Computed values

Q: What does HSE06 with spin-orbit coupling where it matters, at 300 K give for CuCd2GaTe4 (I-42m)?
A: The HSE06 density-of-states hole mass m_dh is 0.44 m0.